First-principles data

Calculations on ordered Sc₀.₂₅Ga₀.₂₅In₀.₅N [Pm] with DFT (r2SCAN) yield a unit-cell volume (8 atoms) of 113.3 Å³ and a volume per atom of 14.16 Å³.
Calculations on NaS [Cmce] with PET-OMat-S (machine-learned potential) (remark: doubtful: it relaxed to a cell whose proportions differ from the given one's by over 8%) yield a unit-cell volume of 380.4 Å³ and a number of atoms in the cell of 16.
With MACE-MPA-0 (machine-learned potential), we obtain for Lu₄Co₂Sn₅ [C2/m] a unit-cell volume (22 atoms) of 492.3 Å³.
With PET-OMat-S (machine-learned potential), we obtain for PbPt₂O₃ [Cmmm] a unit-cell volume of 190.1 Å³ and a number of atoms in the cell of 12.
With SevenNet-l3i5 (machine-learned potential), we obtain for fcc Nb a unit-cell volume of 75.70 Å³ and a number of atoms in the cell of 4.
With DFT (r2SCAN), we obtain for K₆MgO₄ [P6₃mc] a unit-cell volume of 406.3 Å³, a number of atoms in the cell of 22 and a volume per atom of 18.47 Å³.
Calculations on Ba₂TaSnO₆ [P4/mmm] with MACE-MPA-0 (machine-learned potential) yield a unit-cell volume (10 atoms) of 150.4 Å³ and a volume per atom of 15.04 Å³.
Calculations on CoNiGe₄ [R3̄m] with MACE-MPA-0 (machine-learned potential) yield a unit-cell volume (hexagonal axes) of 279.5 Å³ and a number of formula units Z of 3.
Calculations on Ta₈Mn [I4/mmm] with DFT (r2SCAN) yield a unit-cell volume (Z = 2) of 309.1 Å³.
With SCAN+rVV10, we obtain for MoNi₂Al [P4/mmm] a unit-cell volume of 48.24 Å³ and a number of atoms in the cell of 4.
Calculations on ScTiAg [P4/nmm] with BEEF-vdW yield a unit-cell volume of 117.6 Å³ and a number of atoms in the cell of 6.
With DFT (PBEsol), we obtain for ZrTaSiSn [P3m1] a unit-cell volume of 319.7 Å³, a number of formula units Z of 4 and a volume per atom of 19.98 Å³.
Calculations on MoCl₃ [R3̄c] with r²SCANh yield a unit-cell volume (hexagonal axes, Z = 6) of 541.8 Å³.
Calculations on anti-K2NiF4-type Ca₄As₂O with DFT (PBE) yield a unit-cell volume of 323.1 Å³, a number of formula units Z of 2 and a volume per atom of 23.08 Å³.
With MS-PBEl, we obtain for Ta₅W [P3̄m1] a unit-cell volume (6 atoms) of 104.0 Å³ and a volume per atom of 17.34 Å³.
With N12, we obtain for Ta₂RuCo₅ [Cmmm] a unit-cell volume (16 atoms) of 193.6 Å³.
With DFT (PBE), we obtain for SrZnCl₄ [I4₁/a] a unit-cell volume (24 atoms) of 630.2 Å³.
With DFT (r2SCAN), we obtain for MgZn2Si2GeP6 [Cm] a unit-cell volume (24 atoms) of 483.4 Å³.
With DFT (r2SCAN), we obtain for MnNi₁₄Al [P4/mmm] a unit-cell volume of 173.0 Å³ and a number of atoms in the cell of 16.
Calculations on Si [I4̄3m] with DFT (PBE) yield a unit-cell volume (46 atoms) of 1031 Å³ and a volume per atom of 22.41 Å³.
With DFT (PBE), we obtain for CuAg₂TaS₂Te₂ [Cmm2] a unit-cell volume of 454.6 Å³ and a number of atoms in the cell of 16.
Calculations on Ba₂Ag₃InSn₄ [P4̄m2] with DFT (r2SCAN) yield a unit-cell volume of 275.4 Å³ and a number of formula units Z of 1.
Calculations on AgInSSe [I2₁2₁2₁] with PET-OMat-S (machine-learned potential) yield a unit-cell volume (16 atoms) of 431.9 Å³.
Calculations on Al₃BAs₄ [P4̄3m] with DFT (PBE) yield a unit-cell volume (8 atoms) of 167.7 Å³.
Calculations on cubic Rb₂SnBr₆ with DFT (PBE) yield a unit-cell volume (Z = 4) of 1332 Å³.
Calculations on Tl₂ThSe₃ [C2/m] with r²SCAN+rVV10 yield a unit-cell volume of 754.8 Å³, a number of formula units Z of 4 and a volume per atom of 31.45 Å³.
With DFT (PBEsol), we obtain for BaCa5Si2O2 [Imm2] a unit-cell volume of 439.7 Å³, a number of formula units Z of 2 and a volume per atom of 21.98 Å³.
With PET-MAD-S 1.6 (machine-learned potential), we obtain for InCdGaF₆ [P312] a unit-cell volume (Z = 1) of 154.6 Å³ and a volume per atom of 17.18 Å³.
With MACE-MPA-0 (machine-learned potential), we obtain for Bi₂Ga₂Al₂O₉ [Pbam] a unit-cell volume (30 atoms) of 388.5 Å³.
Calculations on BiMnRhSe₄ [Pnma] with r²SCAN+rVV10 yield a unit-cell volume (28 atoms) of 608.4 Å³ and a volume per atom of 21.73 Å³.
Calculations on MoZn₂ [R3̄m] with PET-MAD-S 1.6 (machine-learned potential) yield a unit-cell volume (hexagonal axes, Z = 3) of 130.0 Å³ and a volume per atom of 14.45 Å³.
Calculations on Rb2FeI4 [P-1] with r²SCAN+U+rVV10 yield a unit-cell volume of 600.2 Å³ and a number of atoms in the cell of 14.